Computed values

Q: What does BEEF-vdW give for carbon diselenide (#62)?
A: The unit cell volume is 450.5 Å³ and the number of formula units Z is 4.

Q: What does PBEsol give for cubic lead titanate?
A: The cell volume (5 atoms) is 60.21 Å³.

Q: What does PBE give for Hf2Ga (#140)?
A: The cell volume V is 237.9 Å³ and the number of formula units Z is 4.

Q: What does vdW-DF give for ZnGeSi2N4 (I-4)?
A: The unit-cell volume is 191.5 Å³, the number of atoms in the cell is 16 and the volume per atom is 11.97 Å³.

Q: What does r2SCAN give for K4Pd3S2 (#164)?
A: The volume of the unit cell (9 atoms) is 223.4 Å³.

Task: estimate the r2SCAN result for TiMnIr6 (P4/mmm).
Answer: conventional cell volume 113.0 Å³ and number of formula units Z 1

Q: What does PBEsol give for Ga6AlP3As4 (#160)?
A: The conventional cell volume (hexagonal axes, Z = 3) is 906.1 Å³.

Task: estimate the BEEF-vdW result for Zr4C (Pm-3m).
Answer: unit-cell volume (Z = 1) 99.02 Å³

Task: estimate the r2SCAN+rVV10 result for DyAl2PBr6 (#13).
Answer: cell volume (Z = 4) 1250 Å³

Q: What does PBEsol give for CdHg2STe2 (#21)?
A: The cell volume is 332.4 Å³ and the number of atoms in the cell is 12.

Q: What does r2SCAN give for LaThSiI (#156)?
A: The volume of the conventional unit cell (Z = 1) is 128.1 Å³.

Task: estimate the optB86b-vdW result for IrPdSi2 (#26).
Answer: unit cell volume (8 atoms) 117.3 Å³

Q: What does rev-vdW-DF2 give for nitrogen trifluoride (#186)?
A: The cell volume is 124.1 Å³ and the number of atoms in the cell is 8.

Task: estimate the SevenNet-0+D3(BJ) (machine-learned potential) result for SnHfSi2O8 (#44).
Answer: volume of the unit cell 243.3 Å³ and number of atoms in the cell 24

Task: estimate the r2SCAN result for Mg3Mn2N4 (#62).
Answer: volume of the unit cell 375.5 Å³ and number of atoms in the cell 36

Q: What does PBE give for V3PbC (#221)?
A: The volume of the conventional unit cell is 69.20 Å³ and the number of atoms in the cell is 5.